Computed values

Task: estimate the DFT-HSE06 result for TlNbSe3 (Cmc21).
Answer: calculated E_g (direct) 0.53 eV

Task: estimate the DFT-r2SCAN result for Ni8Pt2Sn (C2/m, monoclinic).
Answer: ⟨V_Bader⟩(Ni) 10.9 Å^3, ⟨V_Bader⟩(Pt) 16.4 Å^3 and ⟨V_Bader⟩(Sn) 14.8 Å^3

Q: What does r2SCAN+rVV10 give for CuMg5Cl12 (C2/m, monoclinic)?
A: The first-neighbor distance r(Cu–Cl) is 2.35 angstrom and the first-neighbor distance r(Mg–Cl) is 2.44 angstrom.

Task: estimate the r2SCAN+SOC result for electrons in TmAgSi (P-62m) (remark: The undoped crystal's own electrons and holes change the coefficient by 10 μV/K or more up to 10²⁰ per cm³ at 300 K, up to 10²¹ at 600 K and up to 10²¹ at 900 K, and the second set's often at heavier doping and lower temperature too. Those values hang on the overlap, and on giving electrons and holes the same relaxation time. r2SCAN can close a real gap. In the DFT code and without spin-orbit coupling, HSE06 gives these bands no gap).
Answer: Seebeck coefficient α for a doping density of 1e+18/cm³ at 300 K -15 μV K⁻¹, Seebeck coefficient α for a doping density of 1e+19/cm³ at 300 K -15 μV K⁻¹, Seebeck coefficient α for a doping density of 1e+20/cm³ at 300 K -17 μV K⁻¹ and Seebeck coefficient α for a doping density of 1e+21/cm³ at 300 K -11 μV K⁻¹

Task: estimate the DFT-r2SCAN result for Fe4Ni3Si (Immm, orthorhombic).
Answer: ⟨V_Bader⟩(Fe) 11.1 Å^3, ⟨V_Bader⟩(Ni) 11.6 Å^3 and ⟨V_Bader⟩(Si) 11.8 Å^3

Task: estimate the DFT-r2SCAN result for the (10-11) surface plane of CsAuCd2 (R3m, rhombohedral).
Answer: surface energy 0.4 J m⁻²

Q: What does DFT-r2SCAN give for Zr5Ir2 (C2/c)?
A: The partial DOS of Zr 4d states at E_F per eV and Zr atom is 0.69 and the partial DOS of Ir 5d states at E_F per eV and Ir atom is 0.21.

Q: What does DFT-r2SCAN give for KCu2TaS4 (Ama2, orthorhombic)?
A: The B_0 is 24 GPa.

Q: What does r2SCAN+rVV10 give for AgAsSe3F6 (C2/m)?
A: The ∂E_g/∂p is -34.0 meV/GPa, the calculated dE_g/d ln V is 0.97 eV, the calculated volume deformation potential of the minimum direct band gap is 0.65 eV and the bulk modulus B is 28.4 GPa.

Q: What does DFT-r2SCAN give for MnIr3 (Pmmm, orthorhombic)?
A: The ⟨V_Bader⟩(Mn) is 9.5 Å^3 and the ⟨V_Bader⟩(Ir) is 15.5 Å^3.

Task: estimate the r2SCAN+rVV10 result for C26H36N2O2 (P-1).
Answer: stiffness matrix element C11 17.0 GPa, stiffness matrix element C12 8.9 GPa, stiffness matrix element C13 5.4 GPa, stiffness matrix element C22 19.1 GPa, stiffness matrix element C23 7.5 GPa and stiffness matrix element C33 42.0 GPa

Q: What does DFT-r2SCAN give for SrPd2Zn4 (P42/mnm, tetragonal)?
A: The elastic shear modulus is 29 GPa and the Young modulus is 78 GPa.

Q: What does DFT-r2SCAN give for Ni4Pt3 (I4/mmm, tetragonal)?
A: The absolute local spin moment on Ni including SOC is 0.88 μB, the absolute local spin moment on Pt including SOC is 0.21 μB and the net spin magnetic moment including spin–orbit interaction is 3.86 μB per formula unit.

Q: What does DFT-r2SCAN give for Mg3Fe8Cd (R3m)?
A: The heat of formation is 0.2 eV/atom.

Task: estimate the r2SCAN+rVV10 result for InBS3 (Cc).
Answer: volume 19 A^3/atom

Task: estimate the r2SCAN+rVV10 result for Sc2SnTe5 (Cm, monoclinic) (non-spin-polarized).
Answer: theoretical density 5.70 g/cm3, crystal binding energy relative to isolated atoms 4.01 eV/atom and total DOS at the Fermi energy 0.144 per eV per atom